Calculated properties

trigonal Rb$_2$CuCrI$_6$ (space group P$\bar{3}$m1) | SevenNet-l3i5 (machine-learned potential) | volume of the conventional unit cell 390.3 Å³ | number of formula units Z 1
orthorhombic Cd$_2$SSe (space group Pmmn) | r2SCAN | volume of the conventional unit cell 172.9 Å³ | number of formula units Z 2
monoclinic CaBiBO$_4$ (space group C2/m) | PBEsol+D3 | volume of the conventional unit cell (Z = 4) 342.6 Å³
IrAu5 (space group C2/m) | HSE06 | volume of the conventional unit cell (12 atoms) 203.3 Å³ | volume per atom 16.94 Å³
trigonal LiFeO$_2$ (space group P$\bar{3}$1m) | r²SCAN+U | volume of the conventional unit cell 103.3 Å³ | number of formula units Z 3
AsTe (space group Fm-3m) | HSE06 | volume of the conventional unit cell 201.2 Å³ | number of atoms in the cell 8
rhombohedral ordered Hg$_{0.2}$Cd$_{0.8}$Se (space group R3m) | HSE06+D3 | volume of the conventional unit cell (hexagonal axes, 30 atoms) 834.6 Å³
rhombohedral ZrSe$_2$ (space group R$\bar{3}$m) | CHGNet 0.3.0+D3(BJ) (machine-learned potential) | volume of the conventional unit cell (hexagonal axes) 226.6 Å³ | number of atoms in the cell 9
rhombohedral Ti$_3$O (space group R$\bar{3}$c) | HSE06 | volume of the conventional unit cell (hexagonal axes, Z = 6) 321.5 Å³
monoclinic Sn$_5$PbAs$_6$ (space group Cm) | r²SCAN+rVV10 | volume of the conventional unit cell 673.4 Å³ | number of formula units Z 2
LiSn (space group P4/mmm) | r²SCAN+rVV10 | volume of the conventional unit cell 40.88 Å³ | number of formula units Z 1
Nb2MoSi6 (space group C222) | r2SCAN | volume of the conventional unit cell (18 atoms) 254.3 Å³ | volume per atom 14.13 Å³
orthorhombic RuV$_2$WO$_{10}$ (space group Pmn2$_1$) | PBE | volume of the conventional unit cell 446.1 Å³ | number of formula units Z 2
ScInAlN3 (space group P3m1) | LDA | volume of the conventional unit cell (6 atoms) 62.81 Å³
Ba2SbNbO6 (space group P4/mmm) | PBEsol | volume of the conventional unit cell (Z = 1) 147.5 Å³
Rb2KIrBr6 (space group Fm-3m) | PBEsol | volume of the conventional unit cell 1331 Å³ | number of atoms in the cell 40